DFT results

## tetragonal CaLa$_2$Sn$_2$ [P4/mbm]
r2SCAN results
shortest Sn–Sn bond length: 2.89 angstrom
distance between the nearest calcium and tin atoms: 3.29 angstrom
distance between the nearest lanthanum and tin atoms: 3.35 angstrom

## rhombohedral NaBa$_3$TaO$_6$ [R$\bar{3}$c], Ba-on-Na antisite defect
r2SCAN with HSE06 band edges results
number of unpaired electrons per defect of charge +1: 0.00
number of unpaired electrons per defect of charge 0: 1
number of unpaired electrons per defect of charge -1: 0.00